First-principles data

- Cs2RbK3TeS2Se3 (space group P1): HSE06 volume of the conventional unit cell 478.7 Å³, number of formula units Z 1
- RbK2H2F (space group I4/mmm): r²SCAN volume of the conventional unit cell (12 atoms) 268.2 Å³
- intermetallic Ca2PdAu3Cd2 (space group P3m1): MACE-MPA-0 (machine-learned potential) volume of the conventional unit cell 178.9 Å³, number of formula units Z 1
- Zr4SiO10 (space group R-3m): SevenNet-l3i5 (machine-learned potential) volume of the conventional unit cell (hexagonal axes) 483.1 Å³, number of atoms in the cell 45, volume per atom 10.74 Å³
- V3SeCl7 (space group P3m1): r2SCAN+U+rVV10 volume of the conventional unit cell 249.5 Å³, number of formula units Z 1
- 2H-silver gallate (space group P63/mmc): LDA+U volume of the conventional unit cell 92.36 Å³, number of atoms in the cell 8
- calcium nickel boride CaNi3B2 (space group P6/mmm): r²SCAN volume of the conventional unit cell (6 atoms) 65.46 Å³
- intermetallic CoCuAl3 (space group P3m1): r²SCAN volume of the conventional unit cell (Z = 4) 277.8 Å³